First-principles data

Task: estimate the r²SCAN result for Ni$_5$PdCo$_6$ (Immm, No. 71).
Answer: E$_{form}$ 0.00 eV/atom